Simulation summary

formula & theory & remark & result \\
\hline
β-Al$_{0.25}$Ga$_{1.75}$O$_3$/β-Al$_{0.25}$In$_{0.25}$Ga$_{1.5}$O$_3$ heterostructure, strained to β-Al$_{0.25}$Ga$_{1.75}$O$_3$ (010) & a dielectric-dependent hybrid + spin-orbit coupling & this method failed a lab check: barrier for holes & valence band lineup (β-Al$_{0.25}$Ga$_{1.75}$O$_3$ measured from β-Al$_{0.25}$In$_{0.25}$Ga$_{1.5}$O$_3$) -0.017 eV \\
La$_{0.5}$Y$_{0.5}$ScO$_3$/barium titanate heterostructure, strained to BaTiO$_3$ (001) & a dielectric-dependent hybrid + spin-orbit coupling & - & valence band lineup (La$_{0.5}$Y$_{0.5}$ScO$_3$ measured from BaTiO$_3$) -0.315 eV; calculated energy gap of La$_{0.5}$Y$_{0.5}$ScO$_3$ 6.317 eV; calculated energy gap of BaTiO$_3$ 3.187 eV \\
NaNb$_{0.5}$Sb$_{0.5}$O$_3$/KTa$_{0.5}$Nb$_{0.5}$O$_3$ heterostructure, strained to SrTiO$_3$ (001) & a dielectric-dependent hybrid + spin-orbit coupling & - & valence band lineup (NaNb$_{0.5}$Sb$_{0.5}$O$_3$ measured from KTa$_{0.5}$Nb$_{0.5}$O$_3$) -0.375 eV; calculated energy gap of NaNb$_{0.5}$Sb$_{0.5}$O$_3$ 4.69 eV; calculated energy gap of KTa$_{0.5}$Nb$_{0.5}$O$_3$ 3.38 eV \\
In$_{0.0625}$Al$_{0.125}$Ga$_{0.8125}$N/In$_{0.125}$Al$_{0.5625}$Ga$_{0.3125}$N heterostructure, strained to GaN (0001) & HSE06 + spin-orbit coupling & this method failed a lab check: barrier for holes & valence band lineup (In$_{0.0625}$Al$_{0.125}$Ga$_{0.8125}$N measured from In$_{0.125}$Al$_{0.5625}$Ga$_{0.3125}$N) 0.315 eV \\
Sr$_{0.5}$Pb$_{0.5}$HfO$_3$/Y$_{0.5}$Bi$_{0.5}$Sc$_{0.25}$In$_{0.75}$O$_3$ heterostructure, strained to Sr$_{0.5}$Pb$_{0.5}$HfO$_3$ (001) & a dielectric-dependent hybrid + spin-orbit coupling & - & valence band lineup (Sr$_{0.5}$Pb$_{0.5}$HfO$_3$ measured from Y$_{0.5}$Bi$_{0.5}$Sc$_{0.25}$In$_{0.75}$O$_3$) 0.048 eV; calculated energy gap of Sr$_{0.5}$Pb$_{0.5}$HfO$_3$ 4.271 eV; calculated energy gap of Y$_{0.5}$Bi$_{0.5}$Sc$_{0.25}$In$_{0.75}$O$_3$ 4.090 eV \\
In$_{0.4375}$Al$_{0.5625}$As$_{0.375}$P$_{0.625}$/Al$_{0.6875}$Ga$_{0.3125}$As heterostructure, strained to GaAs (110) & HSE06 + spin-orbit coupling & - & valence band lineup (In$_{0.4375}$Al$_{0.5625}$As$_{0.375}$P$_{0.625}$ measured from Al$_{0.6875}$Ga$_{0.3125}$As) -0.111 eV; calculated energy gap of In$_{0.4375}$Al$_{0.5625}$As$_{0.375}$P$_{0.625}$ 1.871 eV; calculated energy gap of Al$_{0.6875}$Ga$_{0.3125}$As 1.950 eV \\
KTaO3/NaNbO3 on KTaO3(001) & a dielectric-dependent hybrid + spin-orbit coupling & - & valence band lineup (KTaO$_3$ measured from NaNbO$_3$) -0.242 eV; calculated energy gap of KTaO$_3$ 3.775 eV; calculated energy gap of NaNbO$_3$ 3.147 eV \\
ZnSe/GaAs0.625P0.375 on Ge(110) & HSE06 + spin-orbit coupling & - & valence band lineup (ZnSe measured from GaAs$_{0.625}$P$_{0.375}$) -0.826 eV; calculated energy gap of ZnSe 2.319 eV; calculated energy gap of GaAs$_{0.625}$P$_{0.375}$ 1.552 eV \\
BaHf0.75Sn0.25O3/La0.5Bi0.5YO3 on BaSnO3(001) & a dielectric-dependent hybrid + spin-orbit coupling & - & valence band lineup (BaHf$_{0.75}$Sn$_{0.25}$O$_3$ measured from La$_{0.5}$Bi$_{0.5}$YO$_3$) -1.515 eV; calculated energy gap of BaHf$_{0.75}$Sn$_{0.25}$O$_3$ 6.040 eV; calculated energy gap of La$_{0.5}$Bi$_{0.5}$YO$_3$ 4.029 eV \\
β-In$_{0.25}$Ga$_{1.75}$O$_3$/β-Ga$_2$O$_3$ heterostructure, strained to β-AlIn$_{0.25}$Ga$_{0.75}$O$_3$ ($\bar{2}$01) & a dielectric-dependent hybrid + spin-orbit coupling & this method failed a lab check: barrier for holes & valence band lineup (β-In$_{0.25}$Ga$_{1.75}$O$_3$ measured from β-Ga$_2$O$_3$) 0.156 eV \\